First-principles data

BLYP gives TaMn4Al8 (I4/mmm) a cell volume V (Z = 2) of 375.9 Å³.

GAM gives magnesium indium selenide (MgIn2Se4) (I-42m) a cell volume V of 434.1 Å³ and a number of formula units Z of 2.

r2SCAN+D3 gives Ni12Yb2P7 (P-6) a cell volume V of 249.3 Å³ and a number of formula units Z of 1.

DFT-r2SCAN gives Ti5Ga3O (P63/mcm) a cell volume V of 259.6 Å³, a number of atoms in the cell of 18 and a volume per atom of 14.42 Å³.